| Formula | Symmetry | Case | Method | Remark | Result | experiment |
|---|---|---|---|---|---|---|
| rhombohedral Ag1 Pd2 Rh1 Sc4 | R-3m, rhombohedral | - | DFT-r2SCAN | - | Bader partial charge averaged over Sc sites 1.58 e; Bader partial charge averaged over Rh sites -1.83 e; Bader partial charge averaged over Pd sites -1.64 e; Bader partial charge averaged over Ag sites -1.22 e | - |
| rhombohedral Ba3 Ir1 Mn2 O9 | R-3m, rhombohedral | - | r²SCAN+U | - | E_f -2.3 eV/atom | - |
| monoclinic Mo2 O9 Zn3 | P21/m, monoclinic | zinc interstitial, in the growth environment that most promotes this defect | r²SCAN with HSE06 band edges | further charges may be stable | energy of formation for net charge +2 with the electron chemical potential at the VBM -3.20 eV; energy of formation for net charge +1 with the electron chemical potential at the VBM 0.01 eV; energy of formation for net charge 0 with the electron chemical potential at the VBM 3.29 eV | - |
| monoclinic Al1 Ge1 In3 Li1 Sb3 | Cm, monoclinic | - | DFT-r2SCAN | - | crystallographic density D_x 5.17 g cm⁻³; decomposition energy (negative if stable) 28 meV per atom; E_coh per atom 2.91 eV/atom | - |
| tetragonal Al1 O4 Ta1 | I41md, tetragonal | silicon substituting for aluminum | r²SCAN with HSE06 band edges | further charges may be stable | donor level (+1/0) above E_v 3.50 eV; donor level (+1/0) below E_c 0.77 eV | - |
| tetragonal ordered IrIn0.2Al0.8 | P4/mmm, tetragonal | - | DFT-r2SCAN | - | bulk modulus K 233 GPa | - |
| monoclinic Ni4 O5 Zn1 | C2/m, monoclinic | for T = 600 K | r²SCAN+U | - | 3rd-order/2nd-order force ratio in percent for thermal displacements with classical statistics 24; percentage share of four-phonon interactions in the scattering of heat-conducting phonons 15; Wigner coherence term as a percentage of total κ_L 9 | - |
| Ag2MnSnTe4 | I-42m | at 300 K | r²SCAN+rVV10 | - | κ_ph ∥ a 1.1 W/(m K); b-axis lattice thermal conductivity 1.1 W/(m K); lattice thermal conductivity along [001] 0.88 W/(m K) | - |
| Nb2Se3 (10-1) [P21/m] deposited on TiH2 (101) [I4/mmm] | - | - | r²SCAN+rVV10 | - | interfacial work of separation 0.77 J/m²; d_min (film–substrate) 2.31 Å; ΔΦ (Nb2Se3 relative to TiH2) 0.70 eV | - |
| orthorhombic Pb1 Rb2 Te2 | Ibam, orthorhombic | - | DFT-r2SCAN | - | volume 47 Å³/atom | - |
| vertical PbI2/PtTeS heterostructure of monolayers | - | - | r²SCAN+rVV10 with HSE06 band edges | this method failed a lab check: barrier for holes | valence band step from PbI2 to PtTeS 0.358 eV | - |
| KTaO3 | Pm-3m | - | DFT-r2SCAN | - | self-trapping energy of the hole polaron 0.33 eV; self-trapped hole level depth 1.26 eV | - |
| hexagonal Na2 Se2 | P63/mmc, hexagonal | - | r²SCAN + SOC | The undoped crystal's own electrons and holes change the coefficient by 10 μV/K or more up to 10¹⁸ per cm³ at 600 K and up to 10¹⁹ at 900 K, and the second set's often at heavier doping and lower temperature too. Those values, of which some even have their sign reversed, hang on the gap, and on giving electrons and holes the same relaxation time. r2SCAN usually makes a gap too narrow. HSE06 gives these bands a gap of 1.27 eV | intrinsic electrical conductivity in the a direction divided by the relaxation time at 600 K 0.0028 ×10¹⁸ per Ω m s; intrinsic electrical conductivity in the a direction divided by the relaxation time at 900 K 0.055 ×10¹⁸ per Ω m s; conductivity-to-relaxation-time ratio (undoped, c direction, 600 K) 0.0048 ×10¹⁸ per Ω m s; conductivity-to-relaxation-time ratio (undoped, c direction, 900 K) 0.11 ×10¹⁸ per Ω m s | - |
| tetragonal Bi3 Pd12 Zn1 | P4/mmm, tetragonal | - | DFT-r2SCAN | - | bare conduction-electron plasma energy E_p 2.36 eV; minimum principal-axis bare plasma energy ħω_p,min 1.72 eV; plasmonic FOM (−Re ε/Im ε) at 633 nm 0.07; solar absorptivity of the opaque material 36 %; T_vis of a 10 nm film 13 %; hyperbolic window width 0.00 eV | - |
| tetragonal Ba1 Cu1 Ga6 | P4/mmm, tetragonal | - | DFT-r2SCAN | - | interband contribution to ε_2 at 3 eV 20; interband contribution to ε_2 at 5 eV 5.5 | - |
| monoclinic Ag1 Br5 Rb1 Sc1 | C2/c, monoclinic | - | r²SCAN+rVV10 | - | energy above the ground-state hull 52 meV per atom; E_coh per atom 3.51 eV/atom; crystallographic density D_x 4.14 g cm⁻³ | - |
| monoclinic Nb2 Pt5 Rh5 | C2/m, monoclinic | - | DFT-r2SCAN | - | E_f -0.5 eV/atom | - |
| AuAsTe | Pca21 | electrons | HSE06 + SOC | - | thermopower at 300 K for a doping level of 1e+18 cm⁻³ -418 μV/K; thermopower at 300 K for a doping level of 1e+19 cm⁻³ -226 μV/K; thermopower at 300 K for a doping level of 1e+20 cm⁻³ -78 μV/K; thermopower at 300 K for a doping level of 1e+21 cm⁻³ -43 μV/K | - |
| orthorhombic Ba1 Cu1 La1 S1 Se2 | Cmcm, orthorhombic | - | r²SCAN and r²SCAN+rVV10 | - | total (electronic + ionic) dielectric constant 14 | - |
| monoclinic O1 Sb2 Sr4 | P21/m, monoclinic | - | r²SCAN+rVV10 | - | electron effective mass 0.26 m₀ | - |
| orthorhombic S1 Se1 Zr1 | Pmn21, orthorhombic | - | r²SCAN+rVV10 shifted to the HSE06 gap | - | computed absorption threshold measured from the band-gap energy 0.21 eV; energy at which direct absorption first reaches 10 per micrometre 2.11 eV; absorption coefficient at 589 nm from direct transitions 9.9 per μm; η_max of an ideal 0.5 μm thick solar cell (direct transitions only) 25.6 % | - |
| rhombohedral Ir1 Rh1 Se3 | R-3, rhombohedral | wavelength: 980, thickness: 1500, diameter: 20, bias: 2, gap: HSE06, bands: hse06 | a photodiode's simulation (drift-diffusion, with HSE06's gap and carriers and r²SCAN+rVV10's spectrum) | - | PD bandwidth 20.12 GHz; quantum efficiency at a wavelength of 980 nm 100 %; bandwidth-efficiency product 20.09 GHz; saturation current density J_sat 2694.1 A/cm² | - |
| orthorhombic La1 P2 Rh5 | Immm, orthorhombic | - | DFT-r2SCAN | - | hyperbolic window width 0.00 eV; average interband ε₂ between 800 and 2500 nm 36 | - |
| wurtzite ZnTe | P63mc | -1.2% biaxial strain in the (10-10) plane | DFT-r2SCAN | - | lowest zone-center optical phonon frequency (negative if imaginary) 40.78 cm-1; ε_∞ (isotropic average) 7.640; static refractive index n(0) averaged over directions 2.764 | unstrained ZnTe (cubic, F-43m): refractive index 2.7 (at 10600 nm); unstrained ZnTe (zincblende, F-43m): electronic permittivity 7.3 |